Calculated properties

When K2Ca2(SO4)3 (P2_13) is calculated with r2SCAN, the energy above hull is 16 meV/atom, the cohesive energy is 4.82 eV/atom and the density is 2.58 g/cm³. In experiments on it, the density is 2.615 g/cm³ (calcium langbeinite, cubic, high-temperature phase, above 184 C, X-ray).

When AuAsS (Pca2_1) is calculated with an optimally tuned hybrid with spin-orbit coupling, the computed band gap is 0.79 eV.